Computed values

[r2SCAN+U] Ag3MnBr2F6 (C2/m, #12): 2p-projected electron count per F site in the occupied bands = 5.6, occupied F 2p band center relative to the Fermi level = -3.85 eV
[r2SCAN+rVV10 and r2SCAN] CdC2O4·3H2O (P-1, #2): α_e = 9.45, average energy of the polar longitudinal-optic modes = 56 meV
[DFT-r2SCAN] TiCoPdGa (F-43m, #216): average spin moment per Co atom including induced moments = 1.85 Bohr magnetons
[DFT-r2SCAN] Ni3Sb on AlSb(001): interface energy = 0.47 J m-2
[HSE06+D3(BJ)] C10H6Ga2F4N4 (C2/m, #12), uniaxial strain ε = +3% along [001]: theoretical lowest direct band-gap energy E_dir = 5.057 eV
[r2SCAN+rVV10] Ba6N3HCl2 (P-3m1, #164): one-dimensional r.m.s. amplitude of vibration of barium atoms at 298 K = 0.109 Å, one-dimensional r.m.s. amplitude of vibration of nitrogen atoms at 298 K = 0.140 Å, one-dimensional r.m.s. amplitude of vibration of hydrogen atoms at 298 K = 0.192 Å, one-dimensional r.m.s. amplitude of vibration of chlorine atoms at 298 K = 0.128 Å
[r2SCAN+U] K2Co3V2O8(OH)2 (C2/m, #12), at T = 300 K: wavenumber below which vibrational modes carry 50% of the heat current = 54 cm^-1, wavenumber below which vibrational modes carry 90% of the heat current = 152 cm^-1
[DFT-HSE06] Sr3ScSb3(010) surface (P21/c, #14), Sb-terminated, with Sr, half a plane of Sr, half a plane of Sr and ScSb2 beneath, from the bulk band edges: surface EA = 2.35 eV
[DFT-r2SCAN] Dy3SnC(111) surface (Pm-3m, #221), terminated by half a plane of C, with Dy3Sn beneath: out-of-plane displacement of outer carbon atoms (positive away from the slab centre) = -0.37 Å
[r2SCAN+rVV10] Sb2SeS2(10-14) surface (R-3m, #166), Sb-terminated, with S beneath: energy of the lowest unoccupied surface state below the CBM = 0.21 eV, direction-averaged surface stress (tensile positive) = 0.1 N/m
[r2SCAN+U] ZnFe2O4 (R3m): 3d-projected electron count per Zn site in the occupied bands = 9.9, DOS-weighted average of E − E_VBM over occupied Zn 3d states = -4.59 eV, 3d-projected electron count per Fe site in the occupied bands = 5.7, DOS-weighted average of E − E_VBM over occupied Fe 3d states = -5.98 eV, 2p-projected electron count per O site in the occupied bands = 5.2, DOS-weighted average of E − E_VBM over occupied O 2p states = -3.25 eV
[r2SCAN+rVV10 with HSE06 band edges] P4/mmm FePt(100) on Pnnm In4Te3(010) (remark: this method failed a lab check: a barrier's change between two metals on one substrate): Schottky barrier Φ_n = 0.05 eV, Schottky barrier Φ_p = 0.41 eV
[r2SCAN with the coupling to phonons] Ca3YCuSi7 (P-6m2), spin-orbit: if heavy: linear specific heat coefficient γ_el (r2SCAN, incl. any SOC correction) = 18.48 mJ/(mol K²)
[DFT-r2SCAN] Hf6C5 (C2/m, #12): reflectance at a wavelength of 450 nm = 43 %, reflectance at a wavelength of 550 nm = 43 %, reflectance at a wavelength of 633 nm = 43 %, reflectance at a wavelength of 650 nm = 42 %
[DFT-r2SCAN] TiFeRh6 (P4/mmm, #123): EFG tensor eigenvalue V_zz for Ti = -0.56 ×10²¹ V/m², asymmetry parameter of the electric field gradient at Ti = 0.14, Ti quadrupolar coupling magnitude = 3.32 MHz, highest nuclear quadrupole resonance frequency of titanium = 0.710 MHz, EFG tensor eigenvalue V_zz for Fe = -0.81 ×10²¹ V/m², asymmetry parameter of the electric field gradient at Fe = 0.93
[DFT-r2SCAN] Ba2NdAlO5 (P21) (remark: signs depend on the cell's orientation): EO coefficient r22 = 5.73 pm/V, EO coefficient r61 = -1.75 pm/V, EO coefficient r12 = -1.68 pm/V, EO coefficient r43 = -1.35 pm/V, EO coefficient r32 = -1.20 pm/V, EO coefficient r52 = -0.99 pm/V
[DFT-r2SCAN] YMg4Rh (Pmma, #51): C_abs/V of a small sphere in water (400–700 nm) = 22 μm²/μm³, C_abs/V of a small sphere in water (700–1350 nm) = 5.0 μm²/μm³
[DFT-r2SCAN] Au4SnSb (P1, #1), 119Sn Mössbauer parameters: Sn IS vs. CaSnO3 or SnO2 = 2.24 mm/s, electric quadrupole splitting at the tin nucleus = 0.57 mm/s, EFG tensor eigenvalue V_zz for Sn = -6.10 ×10²¹ V/m², asymmetry parameter of the electric field gradient at Sn = 0.93
[r2SCAN+U] Li2Cr2PaO7 (Cm, #8): depth of the other spin channel's band edge below the valence band maximum = 1.69 eV, spin splitting between the conduction band edges = 1.81 eV
[DFT-r2SCAN] Hf2Ta5Fe6 (R-3m, #166): Fermi-level DOS projected onto Hf 5d orbitals (per eV per Hf atom) = 0.55, Fermi-level DOS projected onto Ta 5d orbitals (per eV per Ta atom) = 0.76, Fermi-level DOS projected onto Fe 3d orbitals (per eV per Fe atom) = 0.64
[HSE06 + SOC] ordered Sn0.5Ge0.5Te (R3m, #160), free carriers (electrons): Seebeck coefficient at 600 K and a carrier concentration of 1e+18 cm⁻³ = -91 μV/K, Seebeck coefficient at 600 K and a carrier concentration of 1e+19 cm⁻³ = -139 μV/K, Seebeck coefficient at 600 K and a carrier concentration of 1e+20 cm⁻³ = -194 μV/K, Seebeck coefficient at 600 K and a carrier concentration of 1e+21 cm⁻³ = -75 μV/K
[rVV10] C14H12N2S4 (P-1), at 2 GPa: orientationally averaged effective hole mass (harmonic average) = 2.985 m_0
[DFT-r2SCAN] AgSe2 (Pnnm): rigidity modulus = 16.3 GPa, E-modulus = 44.5 GPa, Poisson's ratio = 0.37, mass density = 6.26 g/cc, K = 56.0 GPa, universal anisotropy = 0.29
[PET-OMAD-S (machine-learned potential)] ordered W0.5Mo0.5Ru2Ag (Amm2, #38) (remark: without LO-TO splitting): highest optical phonon frequency at Γ = 239 cm^-1